PBEsol run on Ag₂HgBr₂I₂ (space group P1, No. 1), +1.5% biaxial strain in the (010) plane finished: frequency of the lowest Γ-point optical mode (negative values denote imaginary frequencies) = 25.99 cm^-1
r2SCAN run on Hf₀.₅₅Al₀.₂₅Si₀.₂O₁.₈₈ glass (remark: a learned potential made the glass) finished: static dielectric constant ε0 = 13.2
r2SCAN run on Y3Co2In (space group P4/mmm) finished: net spin moment = 0.21 μ_B/atom
r2SCAN run on Ba₂HfF₈ (space group Cm, No. 8) finished: conduction-band density-of-states effective mass = 3.4 m₀, conduction-band effective DOS at 300 K = 1.6e+20 per cm³, energy offset of the second conduction band from the first = 0.41 eV, effective mass (holes) = 18 m₀, hole DOS effective mass = 20 m₀, effective density of states for holes at T = 300 K = 2.3e+21 per cm³
r²SCAN+rVV10 with HSE06 band edges run on KBiS₂ (101̄1) [R3̄m]/MoTe₂ (0001) [P6₃/mmc] heterostructure, lattice match 2 finished: valence-band offset (KBiS₂ minus MoTe₂) = -0.0397 eV, conduction-band offset (KBiS₂ minus MoTe₂) = 0.445 eV
r²SCAN+rVV10 run on PdPt₄Te₈ (space group R3̄m, No. 166) finished: DOS at the Fermi level (SOC included) = 0.43 per eV per atom
r²SCAN+rVV10 with HSE06 band edges run on KLaTe₂ (space group R3̄m, No. 166), V_La center (remark: further charges may be stable) finished: zero-phonon energy for electron capture at a centre of charge -2 = 0.97 eV, reorganisation energy λ for electron capture by a centre of charge -2 = 0.35 eV, ⟨ħω⟩ (e⁻ capture, initial q = -2) = 15 meV, S (Huang–Rhys, lower bound) for e⁻ capture at q = -2 = 24.0, classical activation energy for non-radiative electron capture by a centre of charge -2 = 0.27 eV, peak emission energy Eem for electron capture at charge -2 (if radiative) = 0.62 eV
r²SCAN+rVV10 run on ordered PbSb₀.₂₅P₀.₇₅ (space group P3̄, No. 147) finished: B0 = 26 GPa
r2SCAN run on La₂BiInO₇ (space group Imma, No. 74), at 300 K finished: frequency below which phonons contribute 50% of κL in 100 nm grains = 61 cm^-1, frequency below which phonons contribute 90% of κL in 100 nm grains = 183 cm^-1
r²SCAN+rVV10 run on TlAg₂InSe₄ (space group I4̄, No. 82) finished: solar absorptance at zero transmittance = 70 %, fraction of daylight transmitted by a 10-nm-thick film = 63 %, bandwidth of hyperbolic dispersion = 0.00 eV, mean imaginary dielectric constant ε₂ due to interband transitions at wavelengths of 800 to 2500 nm = 4.5
r2SCAN run on MoFeGe (space group F4̄3m, No. 216) finished: first moment of the normalized phonon density of states = 231 cm^-1, Debye temperature from the mean lattice vibrational frequency = 443 K, maximum phonon gap = 0 cm^-1, zero-point vibrational energy (ZPVE) = 43.0 meV atom⁻¹, specific heat cv at 298 K = 0.299 J g⁻¹ K⁻¹
SevenNet-l3i5 (machine-learned potential) run on LiRuCl6 (space group R-3) (remark: not the ground state) finished: atomic volume = 22.9 A^3/atom
r2SCAN run on Li₂Sc₂NiPdPb₂ (space group P4̄m2, No. 115) finished: ΔE(VB1–VB2) = 0.00 eV
r²SCAN+rVV10 run on ZnO (112̄0) [P6₃mc]/CaPtF₆ (011̄2) [R3̄] junction finished: work of separation = 0.923 J/m^2, shortest distance across the interface = 2.10 angstrom, interfacial dipole shift = -0.527 eV
r²SCAN+rVV10 run on Rb4Ce3NpTe8 (space group R-3m) finished: shortest Np–Te distance = 3.19 angstrom, shortest Ce–Te distance = 3.21 angstrom, shortest Rb–Te distance = 3.64 angstrom
r2SCAN run on BiMg₂InO₆ (space group R3, No. 146) (remark: without LO-TO splitting) finished: highest optical phonon frequency at Γ = 624 cm^-1
r²SCAN+rVV10 run on C10H6CuN4O4 (space group P21/c) finished: energy above the convex hull = 232 meV atom⁻¹, crystal binding energy relative to isolated atoms = 5.30 eV/atom, crystal density = 2.10 g/cm^3
r²SCAN+rVV10 run on Bi (0001)/W-terminated tungsten carbide-structured WC (0001) finished: work of separation = 1.46 J/m^2, contact angle = 0 degrees, interface distance d_int = 2.64 angstrom
r²SCAN with HSE06 band edges run on Mg₂Al₄Si₅O₁₈ (space group Cccm, No. 66), V_O center, site 16m at 0.08 0.06 0.15, in the growth that favours it most finished: charge-state +2 formation energy (EF at the VB maximum) = -4.24 eV, charge-state +1 formation energy (EF at the VB maximum) = -0.59 eV, charge-state 0 formation energy (EF at the VB maximum) = 1.76 eV, charge-state -1 formation energy (EF at the VB maximum) = 8.61 eV
PET-OMAD-S (machine-learned potential) run on bismuth nickel oxide (space group R3c, No. 161), +2% uniaxial strain along [0001], other dimensions held finished: E_strained − E_unstrained = 2.271 meV atom⁻¹, stress along the uniaxial loading direction (positive for tension) = 3.398 GPa
r²SCAN+rVV10 run on amorphous Si23Te51Se26 (remark: a learned potential made the glass) finished: phonon heat capacity Cv(500 K) in the harmonic approximation = 0.263 J g⁻¹ K⁻¹, phonon heat capacity Cv(600 K) in the harmonic approximation = 0.265 J g⁻¹ K⁻¹
r2SCAN run on NbVInC (space group P3̄m1, No. 164) finished: crystal density = 7.67 g/cm^3, ΔE vs. competing phases = 17 meV atom⁻¹, crystal binding energy relative to isolated atoms = 5.74 eV/atom, Fermi-level density of states = 0.58 per eV per atom
r2SCAN run on LaCuZn₂Al (space group Imm2, No. 44) finished: reflectivity for light of wavelength 450 nm = 58 %, reflectivity for light of wavelength 550 nm = 54 %, reflectivity for light of wavelength 633 nm = 51 %, reflectivity for light of wavelength 650 nm = 51 %
r²SCAN with HSE06 band edges run on beta-sodium metagallate, Mn_Ga center finished: ZPL for capture of a valence-band hole (initial charge state 0) = 2.35 eV, reorganization energy for hole capture by the q = 0 defect = 1.15 eV, average phonon energy for hole capture in charge state 0 = 67 meV, lower bound on the Huang–Rhys factor S for hole capture in charge state 0 = 17.1, classical NMP hole-capture barrier (initial charge state 0) = 0.32 eV, peak emission energy Eem for hole capture at charge 0 (if radiative) = 1.20 eV
PBEsol run on LiVPtZn (space group F4̄3m, No. 216) finished: frequency of the lowest Γ-point optical mode (negative values denote imaginary frequencies) = 191.8 cm^-1
r2SCAN run on VNiAu (space group I4mm, No. 107) (remark: elastically unstable) finished: elastic stiffness constant C11 = 193 GPa, elastic stiffness constant C12 = 197 GPa, elastic stiffness constant C13 = 144 GPa, elastic stiffness constant C33 = 266 GPa, elastic stiffness constant C44 = 99.9 GPa, elastic stiffness constant C66 = 146 GPa
r²SCAN+rVV10 run on Fddd TiSi2(111) on P63/mmc WSe2(0001) (remark: this method failed a lab check: work of separation) finished: work of separation = 0.38 J/m^2
r2SCAN run on ScPt₅Al₂ (space group I4/mmm, No. 139) finished: volume-specific absorption cross-section σ_abs/V of a small sphere in H₂O (400–700 nm) = 9.7 μm²/μm³, volume-specific absorption cross-section σ_abs/V of a small sphere in H₂O (700–1350 nm) = 4.4 μm²/μm³
r²SCAN+U run on Sr3CoIrO6 (space group C2/c) finished: per-atom electron population of the occupied Co(3d) states = 7.2, centre of gravity of the occupied Co 3d states with respect to the top of the valence band = -3.86 eV, per-atom electron population of the occupied Ir(5d) states = 6.7, centre of gravity of the occupied Ir 5d states with respect to the top of the valence band = -3.51 eV, per-atom electron population of the occupied O(2p) states = 5.2, centre of gravity of the occupied O 2p states with respect to the top of the valence band = -3.53 eV
PET-MAD-S 1.6 (machine-learned potential) run on CoIrGe₂ (space group Pmn2₁, No. 31), +2% uniaxial strain along [010], other dimensions held finished: frequency of the lowest Γ-point optical mode (negative values denote imaginary frequencies) = 88.64 cm^-1
r2SCAN run on Zn₂SiS₄ (space group I4̄2m, No. 121) (remark: signs depend on the cell's orientation) finished: optical-phonon contribution to the Pockels tensor element r41 = -0.80 pm/V, optical-phonon contribution to the Pockels tensor element r63 = -0.52 pm/V
r²SCAN+rVV10 run on BaGd₂S₄ (space group Pnma, No. 62), at 300 K finished: Λ_median of heat-carrying phonons = 38 nm, median group velocity of heat-carrying phonons = 2.2 km/s, median phonon lifetime (heat-carrying modes) = 17 ps